| Compound | Space group | System | Functional | Remark | Result |
|---|---|---|---|---|---|
| In₂Ag₂SiSe₆ | Cc | electrons | r2SCAN+SOC | - | absolute Seebeck coefficient S(T = 900 K) at doping level N = 1e+18 cm⁻³ -407 uV/K; absolute Seebeck coefficient S(T = 900 K) at doping level N = 1e+19 cm⁻³ -226 uV/K; absolute Seebeck coefficient S(T = 900 K) at doping level N = 1e+20 cm⁻³ -84 uV/K |
| KSbB2O6 | Cc | electrons | HSE06+SOC | - | absolute Seebeck coefficient S(T = 900 K) at doping level N = 1e+18 cm⁻³ -580 uV/K; absolute Seebeck coefficient S(T = 900 K) at doping level N = 1e+19 cm⁻³ -382 uV/K; absolute Seebeck coefficient S(T = 900 K) at doping level N = 1e+20 cm⁻³ -195 uV/K; absolute Seebeck coefficient S(T = 900 K) at doping level N = 1e+21 cm⁻³ -63 uV/K |
| SmCsS₂ | R3̄m | electrons | r2SCAN+SOC | - | absolute Seebeck coefficient S(T = 900 K) at doping level N = 1e+18 cm⁻³ -662 uV/K; absolute Seebeck coefficient S(T = 900 K) at doping level N = 1e+19 cm⁻³ -464 uV/K; absolute Seebeck coefficient S(T = 900 K) at doping level N = 1e+20 cm⁻³ -270 uV/K; absolute Seebeck coefficient S(T = 900 K) at doping level N = 1e+21 cm⁻³ -104 uV/K |
| Ba2P7Cl | P21/m | holes | r2SCAN+SOC | - | absolute Seebeck coefficient S(T = 900 K) at doping level N = 1e+18 cm⁻³ 682 uV/K; absolute Seebeck coefficient S(T = 900 K) at doping level N = 1e+19 cm⁻³ 483 uV/K; absolute Seebeck coefficient S(T = 900 K) at doping level N = 1e+20 cm⁻³ 287 uV/K; absolute Seebeck coefficient S(T = 900 K) at doping level N = 1e+21 cm⁻³ 96 uV/K |
| Sn₂MgF₆ | P2₁/c | electrons | HSE06+SOC | - | absolute Seebeck coefficient S(T = 900 K) at doping level N = 1e+18 cm⁻³ -715 uV/K; absolute Seebeck coefficient S(T = 900 K) at doping level N = 1e+19 cm⁻³ -517 uV/K; absolute Seebeck coefficient S(T = 900 K) at doping level N = 1e+20 cm⁻³ -321 uV/K; absolute Seebeck coefficient S(T = 900 K) at doping level N = 1e+21 cm⁻³ -139 uV/K |
| BiCaO₃ | P2₁/c | electrons | HSE06+SOC | - | absolute Seebeck coefficient S(T = 900 K) at doping level N = 1e+18 cm⁻³ -630 uV/K; absolute Seebeck coefficient S(T = 900 K) at doping level N = 1e+19 cm⁻³ -434 uV/K; absolute Seebeck coefficient S(T = 900 K) at doping level N = 1e+20 cm⁻³ -252 uV/K; absolute Seebeck coefficient S(T = 900 K) at doping level N = 1e+21 cm⁻³ -116 uV/K |
| Ag2Se | P212121 | electrons | r2SCAN+SOC | The undoped crystal's own electrons and holes change the coefficient by 10 μV/K or more up to 10¹⁹ per cm³ at 300 K, up to 10¹⁹ at 600 K and up to 10²⁰ at 900 K, and the second set's often at heavier doping and lower temperature too. Those values hang on the overlap, and on giving electrons and holes the same relaxation time. r2SCAN can close a real gap. HSE06 gives these bands no gap | absolute Seebeck coefficient S(T = 900 K) at doping level N = 1e+18 cm⁻³ -38 uV/K; absolute Seebeck coefficient S(T = 900 K) at doping level N = 1e+19 cm⁻³ -43 uV/K; absolute Seebeck coefficient S(T = 900 K) at doping level N = 1e+20 cm⁻³ -64 uV/K |
| ThGeS | I4/mmm | holes | r2SCAN+SOC | The undoped crystal's own electrons and holes change the coefficient by 10 μV/K or more up to 10²¹ per cm³ at 300 K, up to 10²¹ at 600 K and up to 10²¹ at 900 K, and the second set's often at heavier doping and lower temperature too. Those values hang on the overlap, and on giving electrons and holes the same relaxation time. r2SCAN can close a real gap. HSE06 gives these bands no gap | absolute Seebeck coefficient S(T = 900 K) at doping level N = 1e+20 cm⁻³ 50 uV/K |
| WO₈P₂ | C2/m | holes | HSE06+SOC | The holes are so heavy that they may hop rather than move in bands, which the calculation assumes | absolute Seebeck coefficient S(T = 900 K) at doping level N = 1e+18 cm⁻³ 778 uV/K; absolute Seebeck coefficient S(T = 900 K) at doping level N = 1e+19 cm⁻³ 579 uV/K; absolute Seebeck coefficient S(T = 900 K) at doping level N = 1e+20 cm⁻³ 380 uV/K; absolute Seebeck coefficient S(T = 900 K) at doping level N = 1e+21 cm⁻³ 175 uV/K |
| CuYCaSe₂S | Cmcm | holes | r2SCAN+SOC | - | absolute Seebeck coefficient S(T = 900 K) at doping level N = 1e+18 cm⁻³ 704 uV/K; absolute Seebeck coefficient S(T = 900 K) at doping level N = 1e+19 cm⁻³ 511 uV/K; absolute Seebeck coefficient S(T = 900 K) at doping level N = 1e+20 cm⁻³ 318 uV/K; absolute Seebeck coefficient S(T = 900 K) at doping level N = 1e+21 cm⁻³ 150 uV/K |
| RbNa2BO3 | Pmmn | electrons | HSE06+SOC | - | absolute Seebeck coefficient S(T = 900 K) at doping level N = 1e+18 cm⁻³ -539 uV/K; absolute Seebeck coefficient S(T = 900 K) at doping level N = 1e+19 cm⁻³ -342 uV/K; absolute Seebeck coefficient S(T = 900 K) at doping level N = 1e+20 cm⁻³ -159 uV/K |
| KAuO2 | Pmmm | holes | r2SCAN+SOC | - | absolute Seebeck coefficient S(T = 900 K) at doping level N = 1e+18 cm⁻³ 819 uV/K; absolute Seebeck coefficient S(T = 900 K) at doping level N = 1e+19 cm⁻³ 623 uV/K; absolute Seebeck coefficient S(T = 900 K) at doping level N = 1e+20 cm⁻³ 426 uV/K; absolute Seebeck coefficient S(T = 900 K) at doping level N = 1e+21 cm⁻³ 242 uV/K |
| fluor-topaz (Al₂SiO₄F₂) | - | holes | HSE06+SOC | - | absolute Seebeck coefficient S(T = 900 K) at doping level N = 1e+18 cm⁻³ 769 uV/K; absolute Seebeck coefficient S(T = 900 K) at doping level N = 1e+19 cm⁻³ 571 uV/K; absolute Seebeck coefficient S(T = 900 K) at doping level N = 1e+20 cm⁻³ 373 uV/K; absolute Seebeck coefficient S(T = 900 K) at doping level N = 1e+21 cm⁻³ 181 uV/K |
| CaMgSi₂O₆ (calcium magnesium metasilicate) | C2/c | holes | r2SCAN+SOC | The holes are so heavy that they may hop rather than move in bands, which the calculation assumes | absolute Seebeck coefficient S(T = 900 K) at doping level N = 1e+18 cm⁻³ 877 uV/K; absolute Seebeck coefficient S(T = 900 K) at doping level N = 1e+19 cm⁻³ 679 uV/K; absolute Seebeck coefficient S(T = 900 K) at doping level N = 1e+20 cm⁻³ 481 uV/K; absolute Seebeck coefficient S(T = 900 K) at doping level N = 1e+21 cm⁻³ 283 uV/K |
| In₂MgSe₂S₂ | R3̄m | holes | r2SCAN+SOC | - | absolute Seebeck coefficient S(T = 900 K) at doping level N = 1e+18 cm⁻³ 809 uV/K; absolute Seebeck coefficient S(T = 900 K) at doping level N = 1e+19 cm⁻³ 611 uV/K; absolute Seebeck coefficient S(T = 900 K) at doping level N = 1e+20 cm⁻³ 412 uV/K; absolute Seebeck coefficient S(T = 900 K) at doping level N = 1e+21 cm⁻³ 213 uV/K |
| SrCu2SiSe4 | I222 | electrons | r2SCAN+SOC | The undoped crystal's own electrons and holes change the coefficient by 10 μV/K or more up to 10¹⁸ per cm³ at 900 K, and the second set's often at heavier doping and lower temperature too. Those values hang on the gap, and on giving electrons and holes the same relaxation time. r2SCAN usually makes a gap too narrow. HSE06 gives these bands a gap of 1.31 eV | absolute Seebeck coefficient S(T = 900 K) at doping level N = 1e+18 cm⁻³ -323 uV/K; absolute Seebeck coefficient S(T = 900 K) at doping level N = 1e+19 cm⁻³ -326 uV/K; absolute Seebeck coefficient S(T = 900 K) at doping level N = 1e+20 cm⁻³ -156 uV/K |
| Sr(NO₃)₂ (strontium nitrate) | Pa3̄ | electrons | HSE06+SOC | The electrons are so heavy that they may hop rather than move in bands, which the calculation assumes | absolute Seebeck coefficient S(T = 900 K) at doping level N = 1e+18 cm⁻³ -873 uV/K; absolute Seebeck coefficient S(T = 900 K) at doping level N = 1e+19 cm⁻³ -674 uV/K; absolute Seebeck coefficient S(T = 900 K) at doping level N = 1e+20 cm⁻³ -476 uV/K; absolute Seebeck coefficient S(T = 900 K) at doping level N = 1e+21 cm⁻³ -276 uV/K |
| InSbS | C2/m | electrons | HSE06+SOC | - | absolute Seebeck coefficient S(T = 900 K) at doping level N = 1e+18 cm⁻³ -515 uV/K; absolute Seebeck coefficient S(T = 900 K) at doping level N = 1e+19 cm⁻³ -321 uV/K; absolute Seebeck coefficient S(T = 900 K) at doping level N = 1e+20 cm⁻³ -161 uV/K; absolute Seebeck coefficient S(T = 900 K) at doping level N = 1e+21 cm⁻³ -94 uV/K |
| SmTlSe₂ | R3̄m | electrons | r2SCAN+SOC | - | absolute Seebeck coefficient S(T = 900 K) at doping level N = 1e+18 cm⁻³ -749 uV/K; absolute Seebeck coefficient S(T = 900 K) at doping level N = 1e+19 cm⁻³ -553 uV/K; absolute Seebeck coefficient S(T = 900 K) at doping level N = 1e+20 cm⁻³ -355 uV/K; absolute Seebeck coefficient S(T = 900 K) at doping level N = 1e+21 cm⁻³ -164 uV/K |
| Bi₄Te₅Se | C2/m | electrons | HSE06+SOC | - | absolute Seebeck coefficient S(T = 900 K) at doping level N = 1e+18 cm⁻³ -44 uV/K; absolute Seebeck coefficient S(T = 900 K) at doping level N = 1e+19 cm⁻³ -45 uV/K; absolute Seebeck coefficient S(T = 900 K) at doping level N = 1e+20 cm⁻³ -51 uV/K; absolute Seebeck coefficient S(T = 900 K) at doping level N = 1e+21 cm⁻³ -63 uV/K |
| PNF₂ | Cmc2₁ | holes | HSE06+SOC | - | absolute Seebeck coefficient S(T = 900 K) at doping level N = 1e+18 cm⁻³ 880 uV/K; absolute Seebeck coefficient S(T = 900 K) at doping level N = 1e+19 cm⁻³ 682 uV/K; absolute Seebeck coefficient S(T = 900 K) at doping level N = 1e+20 cm⁻³ 483 uV/K; absolute Seebeck coefficient S(T = 900 K) at doping level N = 1e+21 cm⁻³ 284 uV/K |
| AgC₆F₅ (pentafluorophenylsilver) | Cmcm | electrons | r2SCAN+SOC | - | absolute Seebeck coefficient S(T = 900 K) at doping level N = 1e+18 cm⁻³ -782 uV/K; absolute Seebeck coefficient S(T = 900 K) at doping level N = 1e+19 cm⁻³ -584 uV/K; absolute Seebeck coefficient S(T = 900 K) at doping level N = 1e+20 cm⁻³ -385 uV/K; absolute Seebeck coefficient S(T = 900 K) at doping level N = 1e+21 cm⁻³ -184 uV/K |
| Pt₂BaP₃ | P2₁/c | electrons | HSE06+SOC | - | absolute Seebeck coefficient S(T = 900 K) at doping level N = 1e+18 cm⁻³ 16 uV/K; absolute Seebeck coefficient S(T = 900 K) at doping level N = 1e+19 cm⁻³ -151 uV/K; absolute Seebeck coefficient S(T = 900 K) at doping level N = 1e+20 cm⁻³ -287 uV/K; absolute Seebeck coefficient S(T = 900 K) at doping level N = 1e+21 cm⁻³ -111 uV/K |
| tetragonal BaC2 | I4/mmm | holes | r2SCAN+SOC | - | absolute Seebeck coefficient S(T = 900 K) at doping level N = 1e+18 cm⁻³ 871 uV/K; absolute Seebeck coefficient S(T = 900 K) at doping level N = 1e+19 cm⁻³ 673 uV/K; absolute Seebeck coefficient S(T = 900 K) at doping level N = 1e+20 cm⁻³ 474 uV/K; absolute Seebeck coefficient S(T = 900 K) at doping level N = 1e+21 cm⁻³ 273 uV/K |
| rhombohedral LAO | - | holes | r2SCAN+SOC | - | absolute Seebeck coefficient S(T = 900 K) at doping level N = 1e+18 cm⁻³ 888 uV/K; absolute Seebeck coefficient S(T = 900 K) at doping level N = 1e+19 cm⁻³ 690 uV/K; absolute Seebeck coefficient S(T = 900 K) at doping level N = 1e+20 cm⁻³ 492 uV/K; absolute Seebeck coefficient S(T = 900 K) at doping level N = 1e+21 cm⁻³ 296 uV/K |
| Ta₃O₆N | Cm | electrons | HSE06+SOC | - | absolute Seebeck coefficient S(T = 900 K) at doping level N = 1e+18 cm⁻³ -626 uV/K; absolute Seebeck coefficient S(T = 900 K) at doping level N = 1e+19 cm⁻³ -428 uV/K; absolute Seebeck coefficient S(T = 900 K) at doping level N = 1e+20 cm⁻³ -232 uV/K; absolute Seebeck coefficient S(T = 900 K) at doping level N = 1e+21 cm⁻³ -54 uV/K |
| LaPS | Pnma | electrons | r2SCAN+SOC | The undoped crystal's own electrons and holes change the coefficient by 10 μV/K or more up to 10¹⁸ per cm³ at 600 K and up to 10¹⁹ at 900 K, and the second set's often at heavier doping and lower temperature too. Those values hang on the gap, and on giving electrons and holes the same relaxation time. r2SCAN usually makes a gap too narrow. HSE06 gives these bands a gap of 0.73 eV | absolute Seebeck coefficient S(T = 900 K) at doping level N = 1e+18 cm⁻³ -255 uV/K; absolute Seebeck coefficient S(T = 900 K) at doping level N = 1e+19 cm⁻³ -277 uV/K; absolute Seebeck coefficient S(T = 900 K) at doping level N = 1e+20 cm⁻³ -165 uV/K |
| Cu₂SrGeS₄ | P3₂21 | holes | HSE06+SOC | - | absolute Seebeck coefficient S(T = 900 K) at doping level N = 1e+18 cm⁻³ 668 uV/K; absolute Seebeck coefficient S(T = 900 K) at doping level N = 1e+19 cm⁻³ 470 uV/K; absolute Seebeck coefficient S(T = 900 K) at doping level N = 1e+20 cm⁻³ 277 uV/K; absolute Seebeck coefficient S(T = 900 K) at doping level N = 1e+21 cm⁻³ 117 uV/K |
| ErPdSb | F-43m | electrons | DFT-HSE06 | - | absolute Seebeck coefficient S(T = 900 K) at doping level N = 1e+18 cm⁻³ 63 uV/K; absolute Seebeck coefficient S(T = 900 K) at doping level N = 1e+19 cm⁻³ -104 uV/K; absolute Seebeck coefficient S(T = 900 K) at doping level N = 1e+20 cm⁻³ -291 uV/K; absolute Seebeck coefficient S(T = 900 K) at doping level N = 1e+21 cm⁻³ -122 uV/K |
| CaHgSn | P63mc | electrons | r2SCAN+SOC | The undoped crystal's own electrons and holes change the coefficient by 10 μV/K or more up to 10²¹ per cm³ at 300 K, up to 10²¹ at 600 K and up to 10²¹ at 900 K, and the second set's often at heavier doping and lower temperature too. Those values hang on the overlap, and on giving electrons and holes the same relaxation time. r2SCAN can close a real gap. HSE06 gives these bands no gap | absolute Seebeck coefficient S(T = 900 K) at doping level N = 1e+18 cm⁻³ -64 uV/K; absolute Seebeck coefficient S(T = 900 K) at doping level N = 1e+19 cm⁻³ -65 uV/K; absolute Seebeck coefficient S(T = 900 K) at doping level N = 1e+20 cm⁻³ -75 uV/K; absolute Seebeck coefficient S(T = 900 K) at doping level N = 1e+21 cm⁻³ -90 uV/K |
| In₂Zn₅Ba₃O₁₁ | F4̄3m | electrons | HSE06+SOC | - | absolute Seebeck coefficient S(T = 900 K) at doping level N = 1e+18 cm⁻³ -479 uV/K; absolute Seebeck coefficient S(T = 900 K) at doping level N = 1e+19 cm⁻³ -285 uV/K; absolute Seebeck coefficient S(T = 900 K) at doping level N = 1e+20 cm⁻³ -115 uV/K |
| TaCuS₃ | Pnma | holes | r2SCAN+SOC | The undoped crystal's own electrons and holes change the coefficient by 10 μV/K or more up to 10¹⁹ per cm³ at 600 K and up to 10²⁰ at 900 K, and the second set's often at heavier doping and lower temperature too. Those values, of which some even have their sign reversed, hang on the gap, and on giving electrons and holes the same relaxation time. r2SCAN usually makes a gap too narrow | absolute Seebeck coefficient S(T = 900 K) at doping level N = 1e+19 cm⁻³ 132 uV/K; absolute Seebeck coefficient S(T = 900 K) at doping level N = 1e+20 cm⁻³ 350 uV/K; absolute Seebeck coefficient S(T = 900 K) at doping level N = 1e+21 cm⁻³ 180 uV/K |